{"formula": "Y4Ru7Ge6", "sg": "Im-3m", "xc": "r²SCAN", "unscreened free-electron (Drude) plasma energy [eV]": 2.39, "energy of the lowest-lying plasmon [eV]": 17.72, "solar absorptance αs (opaque) [%]": 45, "luminous transmittance of a 10 nm thick film [%]": 22, "absorptive part ε2 of the interband dielectric function averaged from 800 to 2500 nm": 32}
{"formula": "V3Mn2Ru", "sg": "P4/mmm", "xc": "r²SCAN", "unscreened free-electron (Drude) plasma energy [eV]": 4.10, "minimum unscreened plasma energy over polarizations [eV]": 3.66, "solar absorptance αs (opaque) [%]": 42, "luminous transmittance of a 10 nm thick film [%]": 19, "absorptive part ε2 of the interband dielectric function averaged from 800 to 2500 nm": 42}
{"formula": "Hf4GaSi3", "sg": "Pmm2", "xc": "r²SCAN", "unscreened free-electron (Drude) plasma energy [eV]": 3.30, "minimum unscreened plasma energy over polarizations [eV]": 2.92, "solar absorptance αs (opaque) [%]": 47, "luminous transmittance of a 10 nm thick film [%]": 26, "absorptive part ε2 of the interband dielectric function averaged from 800 to 2500 nm": 32}
{"formula": "Mg3Ir4Ge4", "sg": "Immm", "xc": "r²SCAN", "unscreened free-electron (Drude) plasma energy [eV]": 3.85, "minimum unscreened plasma energy over polarizations [eV]": 3.47, "energy of the lowest-lying plasmon [eV]": 19.44, "solar absorptance αs (opaque) [%]": 47, "luminous transmittance of a 10 nm thick film [%]": 29, "width of the hyperbolic frequency range [eV]": 0.00}
{"formula": "TiMoS3", "sg": "P21/m", "xc": "r²SCAN", "unscreened free-electron (Drude) plasma energy [eV]": 2.49, "minimum unscreened plasma energy over polarizations [eV]": 2.01, "energy of the lowest-lying plasmon [eV]": 22.10, "solar absorptance αs (opaque) [%]": 58, "luminous transmittance of a 10 nm thick film [%]": 42, "width of the hyperbolic frequency range [eV]": 0.00}
{"formula": "Ca3AuSi3", "sg": "C2/m", "xc": "r²SCAN", "unscreened free-electron (Drude) plasma energy [eV]": 2.70, "minimum unscreened plasma energy over polarizations [eV]": 1.47, "energy of the lowest-lying plasmon [eV]": 13.50, "solar absorptance αs (opaque) [%]": 57, "luminous transmittance of a 10 nm thick film [%]": 30, "width of the hyperbolic frequency range [eV]": 0.20}
{"formula": "Ba2Sr2Zn3", "sg": "R-3m", "xc": "r²SCAN", "unscreened free-electron (Drude) plasma energy [eV]": 2.72, "minimum unscreened plasma energy over polarizations [eV]": 2.62, "energy of the lowest-lying plasmon [eV]": 8.67, "LSPR quality factor −ε′/ε″ (λ = 633 nm)": 0.42, "solar absorptance αs (opaque) [%]": 40, "luminous transmittance of a 10 nm thick film [%]": 42}
{"formula": "YRhAl5", "sg": "P4/mmm", "xc": "r²SCAN", "unscreened free-electron (Drude) plasma energy [eV]": 4.95, "minimum unscreened plasma energy over polarizations [eV]": 3.75, "energy of the lowest-lying plasmon [eV]": 15.94, "solar absorptance αs (opaque) [%]": 44, "luminous transmittance of a 10 nm thick film [%]": 23, "width of the hyperbolic frequency range [eV]": 0.00}
{"formula": "MgAg7Al4", "sg": "P-3m1", "xc": "r²SCAN", "unscreened free-electron (Drude) plasma energy [eV]": 7.44, "minimum unscreened plasma energy over polarizations [eV]": 7.09, "energy of the lowest-lying plasmon [eV]": 11.04, "LSPR quality factor −ε′/ε″ (λ = 633 nm)": 0.19, "solar absorptance αs (opaque) [%]": 30, "luminous transmittance of a 10 nm thick film [%]": 18}
{"formula": "Mo6RuGa", "sg": "Pm-3", "xc": "r²SCAN", "unscreened free-electron (Drude) plasma energy [eV]": 3.63, "solar absorptance αs (opaque) [%]": 33, "luminous transmittance of a 10 nm thick film [%]": 9, "absorptive part ε2 of the interband dielectric function averaged from 800 to 2500 nm": 64}
{"formula": "Y2MgIr5B2", "sg": "P4/mbm", "xc": "r²SCAN", "unscreened free-electron (Drude) plasma energy [eV]": 3.53, "minimum unscreened plasma energy over polarizations [eV]": 3.31, "energy of the lowest-lying plasmon [eV]": 13.83, "solar absorptance αs (opaque) [%]": 48, "luminous transmittance of a 10 nm thick film [%]": 20, "width of the hyperbolic frequency range [eV]": 0.00}
{"formula": "Nb4SnB2P", "sg": "P-6m2", "xc": "r²SCAN", "unscreened free-electron (Drude) plasma energy [eV]": 3.55, "minimum unscreened plasma energy over polarizations [eV]": 3.44, "energy of the lowest-lying plasmon [eV]": 19.87, "solar absorptance αs (opaque) [%]": 48, "luminous transmittance of a 10 nm thick film [%]": 22, "width of the hyperbolic frequency range [eV]": 0.00}
{"formula": "AgZn4", "sg": "Immm", "xc": "r²SCAN", "unscreened free-electron (Drude) plasma energy [eV]": 8.72, "minimum unscreened plasma energy over polarizations [eV]": 7.52, "energy of the lowest-lying plasmon [eV]": 10.76, "LSPR quality factor −ε′/ε″ (λ = 633 nm)": 1.7, "solar absorptance αs (opaque) [%]": 16, "luminous transmittance of a 10 nm thick film [%]": 19}
{"formula": "CaRhZn4", "sg": "F-43m", "xc": "r²SCAN", "unscreened free-electron (Drude) plasma energy [eV]": 4.19, "energy of the lowest-lying plasmon [eV]": 12.82, "solar absorptance αs (opaque) [%]": 47, "luminous transmittance of a 10 nm thick film [%]": 17, "absorptive part ε2 of the interband dielectric function averaged from 800 to 2500 nm": 13}
{"formula": "MgNb2C", "sg": "P63/mmc", "xc": "r²SCAN", "unscreened free-electron (Drude) plasma energy [eV]": 2.41, "minimum unscreened plasma energy over polarizations [eV]": 2.28, "energy of the lowest-lying plasmon [eV]": 12.32, "solar absorptance αs (opaque) [%]": 46, "luminous transmittance of a 10 nm thick film [%]": 29, "width of the hyperbolic frequency range [eV]": 0.00}
{"formula": "AgZn2", "sg": "Fd-3m", "xc": "r²SCAN", "unscreened free-electron (Drude) plasma energy [eV]": 6.32, "energy of the lowest-lying plasmon [eV]": 9.96, "LSPR quality factor −ε′/ε″ (λ = 633 nm)": 0.25, "solar absorptance αs (opaque) [%]": 31, "luminous transmittance of a 10 nm thick film [%]": 14, "absorptive part ε2 of the interband dielectric function averaged from 800 to 2500 nm": 36}
{"formula": "Sr2Au2Sb", "sg": "C2/m", "xc": "r2SCAN+rVV10", "unscreened free-electron (Drude) plasma energy [eV]": 2.31, "minimum unscreened plasma energy over polarizations [eV]": 1.23, "energy of the lowest-lying plasmon [eV]": 11.44, "solar absorptance αs (opaque) [%]": 57, "luminous transmittance of a 10 nm thick film [%]": 33, "width of the hyperbolic frequency range [eV]": 0.07}
{"formula": "Sc3Ni8Al", "sg": "R3m", "xc": "r²SCAN", "unscreened free-electron (Drude) plasma energy [eV]": 2.97, "minimum unscreened plasma energy over polarizations [eV]": 2.66, "energy of the lowest-lying plasmon [eV]": 12.34, "LSPR quality factor −ε′/ε″ (λ = 633 nm)": 0.45, "solar absorptance αs (opaque) [%]": 36, "luminous transmittance of a 10 nm thick film [%]": 25}
{"formula": "LaAgIn", "sg": "P-6m2", "xc": "r²SCAN", "unscreened free-electron (Drude) plasma energy [eV]": 3.66, "minimum unscreened plasma energy over polarizations [eV]": 3.00, "energy of the lowest-lying plasmon [eV]": 10.92, "LSPR quality factor −ε′/ε″ (λ = 633 nm)": 0.23, "solar absorptance αs (opaque) [%]": 45, "luminous transmittance of a 10 nm thick film [%]": 28}
{"formula": "Ta3Mn4Ga", "sg": "P4/mmm", "xc": "r²SCAN", "unscreened free-electron (Drude) plasma energy [eV]": 3.65, "minimum unscreened plasma energy over polarizations [eV]": 1.41, "energy of the lowest-lying plasmon [eV]": 20.82, "solar absorptance αs (opaque) [%]": 43, "luminous transmittance of a 10 nm thick film [%]": 16, "width of the hyperbolic frequency range [eV]": 0.19}
{"formula": "Sc3NiCu2Al3", "sg": "P-62m", "xc": "r²SCAN", "unscreened free-electron (Drude) plasma energy [eV]": 3.99, "minimum unscreened plasma energy over polarizations [eV]": 2.99, "energy of the lowest-lying plasmon [eV]": 14.87, "LSPR quality factor −ε′/ε″ (λ = 633 nm)": 0.02, "solar absorptance αs (opaque) [%]": 42, "luminous transmittance of a 10 nm thick film [%]": 24}
{"formula": "CsAuGa2", "sg": "Cmcm", "xc": "r²SCAN", "unscreened free-electron (Drude) plasma energy [eV]": 3.42, "minimum unscreened plasma energy over polarizations [eV]": 1.22, "energy of the lowest-lying plasmon [eV]": 7.33, "LSPR quality factor −ε′/ε″ (λ = 633 nm)": 0.23, "solar absorptance αs (opaque) [%]": 50, "luminous transmittance of a 10 nm thick film [%]": 44}
{"formula": "Ni4Zn3Al", "sg": "P4/mmm", "xc": "r²SCAN", "unscreened free-electron (Drude) plasma energy [eV]": 5.98, "minimum unscreened plasma energy over polarizations [eV]": 5.07, "energy of the lowest-lying plasmon [eV]": 15.51, "LSPR quality factor −ε′/ε″ (λ = 633 nm)": 0.57, "solar absorptance αs (opaque) [%]": 37, "luminous transmittance of a 10 nm thick film [%]": 38}
{"formula": "L10 iron platinum", "sg": "P4/mmm", "xc": "r²SCAN", "unscreened free-electron (Drude) plasma energy [eV]": 6.93, "minimum unscreened plasma energy over polarizations [eV]": 6.75, "solar absorptance αs (opaque) [%]": 38, "luminous transmittance of a 10 nm thick film [%]": 15, "width of the hyperbolic frequency range [eV]": 0.00, "absorptive part ε2 of the interband dielectric function averaged from 800 to 2500 nm": 13}
{"formula": "YRhSn", "sg": "Pnma", "xc": "r²SCAN", "unscreened free-electron (Drude) plasma energy [eV]": 2.95, "minimum unscreened plasma energy over polarizations [eV]": 2.51, "energy of the lowest-lying plasmon [eV]": 14.58, "solar absorptance αs (opaque) [%]": 50, "luminous transmittance of a 10 nm thick film [%]": 30, "width of the hyperbolic frequency range [eV]": 0.00}
{"formula": "NiCu3", "sg": "P63/mmc", "xc": "r²SCAN", "unscreened free-electron (Drude) plasma energy [eV]": 5.96, "LSPR quality factor −ε′/ε″ (λ = 633 nm)": 0.49, "solar absorptance αs (opaque) [%]": 33, "luminous transmittance of a 10 nm thick film [%]": 24, "absorptive part ε2 of the interband dielectric function averaged from 800 to 2500 nm": 29}
{"formula": "CoNi2", "sg": "I4/mmm", "xc": "r²SCAN", "unscreened free-electron (Drude) plasma energy [eV]": 7.11, "minimum unscreened plasma energy over polarizations [eV]": 6.56, "energy of the lowest-lying plasmon [eV]": 11.76, "LSPR quality factor −ε′/ε″ (λ = 633 nm)": 0.42, "solar absorptance αs (opaque) [%]": 28, "luminous transmittance of a 10 nm thick film [%]": 18}
{"formula": "BaCo2In9", "sg": "P6/mmm", "xc": "r²SCAN", "unscreened free-electron (Drude) plasma energy [eV]": 2.82, "minimum unscreened plasma energy over polarizations [eV]": 2.58, "energy of the lowest-lying plasmon [eV]": 11.62, "LSPR quality factor −ε′/ε″ (λ = 633 nm)": 0.06, "solar absorptance αs (opaque) [%]": 38, "luminous transmittance of a 10 nm thick film [%]": 16}
{"formula": "Ta11Ru", "sg": "Immm", "xc": "r²SCAN", "unscreened free-electron (Drude) plasma energy [eV]": 6.18, "minimum unscreened plasma energy over polarizations [eV]": 5.62, "energy of the lowest-lying plasmon [eV]": 22.18, "LSPR quality factor −ε′/ε″ (λ = 633 nm)": 0.17, "solar absorptance αs (opaque) [%]": 35, "luminous transmittance of a 10 nm thick film [%]": 24}
{"formula": "Ni4GeP", "sg": "Pnma", "xc": "r²SCAN", "unscreened free-electron (Drude) plasma energy [eV]": 3.63, "minimum unscreened plasma energy over polarizations [eV]": 3.16, "energy of the lowest-lying plasmon [eV]": 20.48, "LSPR quality factor −ε′/ε″ (λ = 633 nm)": 0.08, "solar absorptance αs (opaque) [%]": 43, "luminous transmittance of a 10 nm thick film [%]": 23}
{"formula": "Ti2RuZn", "sg": "P4/mmm", "xc": "r²SCAN", "unscreened free-electron (Drude) plasma energy [eV]": 3.01, "minimum unscreened plasma energy over polarizations [eV]": 2.88, "energy of the lowest-lying plasmon [eV]": 14.79, "solar absorptance αs (opaque) [%]": 44, "luminous transmittance of a 10 nm thick film [%]": 19, "width of the hyperbolic frequency range [eV]": 0.00}
{"formula": "Sr2CoHfO6", "sg": "P4/mmm", "xc": "r2SCAN+U", "unscreened free-electron (Drude) plasma energy [eV]": 2.09, "minimum unscreened plasma energy over polarizations [eV]": 1.52, "energy of the lowest-lying plasmon [eV]": 1.09, "transparency window width above the plasmon energy [eV]": 0.00, "solar absorptance αs (opaque) [%]": 76, "luminous transmittance of a 10 nm thick film [%]": 58}